Calculated properties

Task: estimate the r2SCAN result for hexagonal InSb [P6₃/mmc].
Answer: crystal density 6.864 g/cc, average nearest-neighbor distance 3.060 angstrom, a-axis length 4.266 angstrom, length of lattice vector c 7.263 angstrom and average distance from the Sb site to its 6 nearest neighbors 3.060 angstrom
Experiment gives InSb (zincblende, F-43m) a density of 5.74 g/cm³ (solid at the melting point).

Q: What does r2SCAN give for orthorhombic Rh₈Sb₂Sn [Immm]?
A: The elastic constant C44 is 103 GPa, the elastic constant C55 is 90.4 GPa and the elastic constant C66 is 109 GPa.

Task: estimate the HSE06 result for trigonal AcCuO₆Te [P312].
Answer: calculated band gap 2.86 eV

Task: estimate the r2SCAN result for trigonal BiGeO₆Sb [P-31c].
Answer: vibrational free energy at 50 K 69 meV per atom, vibrational free energy at 100 K 67 meV per atom, vibrational free energy at 200 K 58 meV per atom, vibrational free energy at 298 K 41 meV per atom, vibrational free energy at 600 K -44 meV per atom and vibrational free energy at 1000 K -213 meV per atom